{"formula": "SmCuO2", "sg": "R-3m, #166", "xc": "r2SCAN+U", "density [g/cm³]": 6.18, "energy above competing phases [meV/atom]": 20}
{"formula": "Hf2TiTc", "sg": "Fm-3m, #225", "xc": "DFT-PBEsol", "density [g/cm³]": 11.70, "energy above competing phases [meV/atom]": 141, "states at Fermi level [per eV per atom]": 1.35}
{"formula": "a-Al-Si-O (cation ratio Al:Si = 60:40)", "xc": "r2SCAN+rVV10", "remark": "a learned potential made the glass", "density [g/cm³]": 2.76}
{"formula": "BaLuHO2", "sg": "P212121, #19", "xc": "DFT (r2SCAN)", "density [g/cm³]": 7.16, "energy above competing phases [meV/atom]": 25, "cohesive energy [eV/atom]": 5.55}
{"formula": "VMnCo2", "sg": "P4/mmm, #123", "xc": "DFT (r2SCAN)", "remark": "elastically unstable", "density [g/cm³]": 7.83}
{"formula": "Al3O4(OH)", "sg": "P-1, #2", "xc": "DFT (r2SCAN)", "density [g/cm³]": 3.71, "energy above competing phases [meV/atom]": 39, "cohesive energy [eV/atom]": 5.94}
{"formula": "SrZrGeO5", "sg": "C2/c", "xc": "DFT (r2SCAN)", "density [g/cm³]": 4.87, "energy above competing phases [meV/atom]": -6, "cohesive energy [eV/atom]": 6.18}
{"formula": "Na2MgIn7", "sg": "P-4m2, #115", "xc": "DFT (r2SCAN)", "density [g/cm³]": 5.24, "energy above competing phases [meV/atom]": 23, "cohesive energy [eV/atom]": 2.23, "states at Fermi level [per eV per atom]": 0.27}
{"formula": "Si5Ge3", "sg": "P-43m, #215", "xc": "DFT (r2SCAN)", "density [g/cm³]": 3.539, "mean distance to the nearest neighbour [Å]": 2.378, "lattice constant a [Å]": 5.519, "mean distance from Ge to its 4 nearest neighbours [Å]": 2.398, "mean distance from Si to its 4 nearest neighbours [Å]": 2.385}
{"formula": "Nd2NiSb4", "sg": "P-4m2, #115", "xc": "DFT (r2SCAN)", "density [g/cm³]": 7.47, "energy above competing phases [meV/atom]": 10, "states at Fermi level [per eV per atom]": 0.45}
{"formula": "Ti4Mn4Al", "sg": "I4mm, #107", "xc": "DFT (r2SCAN)", "density [g/cm³]": 5.72, "cohesive energy [eV/atom]": 4.11, "states at Fermi level [per eV per atom]": 0.65}
{"formula": "KTcO4", "sg": "Pbcn, #60", "xc": "r2SCAN+rVV10", "density [g/cm³]": 3.27, "energy above competing phases [meV/atom]": 23, "cohesive energy [eV/atom]": 5.00}
{"formula": "CoAu7As16", "sg": "P1, #1", "xc": "DFT (r2SCAN)", "density [g/cm³]": 8.34, "energy above competing phases [meV/atom]": 77, "cohesive energy [eV/atom]": 3.11, "states at Fermi level [per eV per atom]": 0.21}
{"formula": "CoPd8", "sg": "I4/mmm, #139", "xc": "DFT (r2SCAN)", "density [g/cm³]": 11.48, "energy above competing phases [meV/atom]": -12, "cohesive energy [eV/atom]": 4.19, "states at Fermi level [per eV per atom]": 0.97}
{"formula": "beta-Ga2Se3", "sg": "Cc, #9", "xc": "optB86b-vdW", "density [g/cm³]": 5.00, "energy above competing phases [meV/atom]": -21}
{"formula": "Tb2Fe17C", "sg": "C2/m, #12", "xc": "DFT (r2SCAN)", "density [g/cm³]": 8.00, "energy above competing phases [meV/atom]": 41, "states at Fermi level [per eV per atom]": 0.42}
{"formula": "amorphous germanium-antimony-sulfur (32 at.% Ge, 30 at.% Sb and 38 at.% S)", "xc": "r2SCAN+rVV10", "remark": "a learned potential made the glass", "density [g/cm³]": 4.489, "Young's modulus [GPa]": 34.9, "mean coordination": 2.98, "mean bond length [Å]": 2.514, "formation energy [eV/atom]": -0.0815}
{"formula": "CrP2O6", "sg": "I4/mmm, #139", "xc": "r2SCAN+U+rVV10", "density [g/cm³]": 2.49, "energy above competing phases [meV/atom]": 175}
{"formula": "amorphous Al60Zr40 oxide", "xc": "r2SCAN+rVV10", "remark": "a learned potential made the glass", "density [g/cm³]": 4.254, "Young's modulus [GPa]": 151.442, "mean coordination of the cations": 5.373, "mean bond length [Å]": 1.964, "formation energy [eV/atom]": -3.402}
{"formula": "RbLi2CuS2", "sg": "I4/mmm", "xc": "hybrid DFT (HSE06)", "density [g/cm³]": 2.858, "mean distance to the nearest neighbour [Å]": 2.432, "lattice constant a [Å]": 4.532, "lattice constant c [Å]": 12.84, "mean distance from the Li site to its 4 nearest neighbours [Å]": 2.515}
{"formula": "CoNi5Ge3", "sg": "Amm2, #38", "xc": "DFT-PBEsol", "density [g/cm³]": 9.177, "mean distance to the nearest neighbour [Å]": 2.370, "lattice constant a [Å]": 2.775, "lattice constant b [Å]": 11.35, "lattice constant c [Å]": 6.554, "mean distance from the Co site to its 11 nearest neighbours [Å]": 2.556}
{"formula": "alpha-B2O3", "sg": "P3121", "experiment": "density = 2.56 g/cm³ (B2O3-I (hexagonal)), cohesive energy = 6.4718 eV per atom (hexagonal, 0 K)", "xc": "DFT (r2SCAN)", "density [g/cm³]": 2.52, "energy above competing phases [meV/atom]": -1284, "cohesive energy [eV/atom]": 6.72}
{"formula": "Na2Fe3Si3", "sg": "P21/m, #11", "xc": "DFT (r2SCAN)", "density [g/cm³]": 3.83, "cohesive energy [eV/atom]": 3.76, "states at Fermi level [per eV per atom]": 0.381}
{"formula": "SrAg2O2", "sg": "I41/amd, #141", "xc": "DFT (r2SCAN)", "density [g/cm³]": 6.68}